DFT results

HfSc₃N₄ [No. 65] | MACE-MPA-0 (machine-learned potential) | lowest optical phonon frequency at Γ (imaginary shown as negative) 143.2 1/cm
NaK₂Sb [No. 216] | PBEsol | lowest optical phonon frequency at Γ (imaginary shown as negative) 76.67 1/cm | Δn (ne − no) 0.000
TiRu2AgAl2 [Cmmm] | r2SCAN | lowest optical phonon frequency at Γ (imaginary shown as negative) 123.8 1/cm
MgV₂O₆ (magnesium metavanadate) [No. 12], -3.6% uniaxial strain along [100] | r2SCAN (remark: doubtful: a label or description may not fit the structure that was computed) | lowest optical phonon frequency at Γ (imaginary shown as negative) 112.7 1/cm | average electronic part of the relative permittivity 4.008